Task: estimate the GGA-PBE result for SbAsO3 (space group P21/c).
Answer: enthalpy of formation -1.25 eV per atom

Task: estimate the r²SCAN+rVV10 result for I6 Mg2 Pb1 (space group P-31m, No. 162).
Answer: enthalpy of formation -1.04 eV per atom

Task: estimate the GGA-PBE result for Nb6Ni7 (space group R-3m).
Answer: enthalpy of formation -0.23 eV per atom

Q: What does r²SCAN+U give for Cd1 Na2 O2 (space group C2/c, No. 15)?
A: The enthalpy of formation is -1.41 eV per atom.

Task: estimate the r²SCAN+D4 result for Ge1 Hf1 Te4 (space group Cmc2$_{1}$, No. 36).
Answer: enthalpy of formation -0.53 eV per atom

Task: estimate the r²SCAN+rVV10 result for Ca3 Ga2 Zn2 (space group Immm, No. 71).
Answer: enthalpy of formation -0.42 eV per atom

Task: estimate the r²SCAN+rVV10 result for Bi1 La1 O2 Y1 (space group C2/m, No. 12).
Answer: enthalpy of formation -2.98 eV per atom

Q: What does r²SCAN give for C2 Tc1 Ti1 (space group P6$_{3}$/mmc, No. 194)?
A: The enthalpy of formation is -0.38 eV per atom.

Q: What does r²SCAN+rVV10 give for Ga2 Li1 Ni1 (space group Fm-3m, No. 225)?
A: The enthalpy of formation is -0.39 eV per atom.

Q: What does r²SCAN give for ordered Ge$_{0.5}$Si$_{0.5}$ (space group P-6m2, No. 187)?
A: The enthalpy of formation is 0.02 eV per atom.

Q: What does r²SCAN give for B1 Co4 Mn4 P3 (space group Pm, No. 6)?
A: The enthalpy of formation is -0.55 eV per atom.

Q: What does PET-MAD-S 1.6 (machine-learned potential) give for Tl3GeF7 (space group P4/mbm)?
A: The enthalpy of formation is -2.37 eV per atom.

Task: estimate the r²SCAN+U+rVV10 result for CoCl2·2H2O (space group C2/m).
Answer: enthalpy of formation -1.09 eV per atom
In experiments on it, the formation enthalpy is -220.6 kcal/mol for CoCl2(H2O)2 (298.15 K).

Q: What does r²SCAN give for GdPdCu4 (space group F-43m)?
A: The enthalpy of formation is -0.32 eV per atom.

Q: What does GGA-PBE give for B2 Ce3 N4 (space group Immm, No. 71)?
A: The enthalpy of formation is -1.36 eV per atom.

Q: What does r²SCAN+U give for MnWCl5 (space group P-6)?
A: The enthalpy of formation is -1.24 eV per atom.

Q: What does r²SCAN give for O2 Si1 (space group P4$_{1}$22, No. 91)?
A: The enthalpy of formation is -3.00 eV per atom.
Experimentally, O2 Si1 (α-quartz) has a formation enthalpy of -910.7 kJ/mol (298 K, assessed for consistency with phase equilibria).

Q: What does r²SCAN give for Be2 Co1 (space group Cmcm, No. 63)?
A: The enthalpy of formation is -0.22 eV per atom.

Q: What does r²SCAN give for ordered Mg$_{0.5}$Zn$_{0.5}$ (space group Pm-3m, No. 221)?
A: The enthalpy of formation is -0.07 eV per atom.
Experiment gives MgZn (phase not stated) a formation enthalpy of -17.6 kJ/mol.

Task: estimate the GGA-PBE result for Eu1 Hf1 O3 (space group Pm-3m, No. 221).
Answer: enthalpy of formation -3.23 eV per atom

Q: What does r²SCANh give for N1 Nb1 O2 Sr1 (space group Ima2, No. 46) (nonmagnetic calculation)?
A: The enthalpy of formation is -2.56 eV per atom.

Task: estimate the r²SCAN result for Fe1 Mn4 Sb5 (space group C2/m, No. 12).
Answer: enthalpy of formation -0.15 eV per atom

Task: estimate the GGA-PBE result for B4 Ba1 Pt4 (space group I4/m, No. 87).
Answer: enthalpy of formation -0.40 eV per atom

Q: What does r²SCAN give for Cu2PdH2 (space group I4/mmm)?
A: The enthalpy of formation is 0.07 eV per atom.

Task: estimate the r²SCAN+U result for LiMn2FeO6 (space group R3).
Answer: enthalpy of formation -1.92 eV per atom

Task: estimate the r²SCAN result for B2 Ni1 Sc2 (space group P-6m2, No. 187).
Answer: enthalpy of formation -0.54 eV per atom

Q: What does r²SCAN give for KP2BiSe6 (space group P21) (remark: doubtful: it includes the strain energy of another functional's geometry)?
A: The enthalpy of formation is -0.49 eV per atom.

Q: What does PBE0 give for GeF3 (space group P21/m)?
A: The enthalpy of formation is -2.34 eV per atom.

Task: estimate the r²SCAN result for In1 Ni3 Pb1 S2 (space group R-3m, No. 166).
Answer: enthalpy of formation -0.43 eV per atom

Task: estimate the r²SCAN+U result for gamma-Ti$_{3}$O$_{5}$ (space group C2/c, No. 15).
Answer: enthalpy of formation -3.21 eV per atom
Experimentally, Ti3O5 (A (low-temperature solid), C2/m) has a formation enthalpy of -2459.2 kJ/mol (298 K).

Q: What does GGA-PBE give for Al1 O2 Rb1 (space group Cmce, No. 64)?
A: The enthalpy of formation is -2.49 eV per atom.

Task: estimate the r²SCAN result for I2 Nb1 O4 Ta1 (space group Pm, No. 6).
Answer: enthalpy of formation -2.28 eV per atom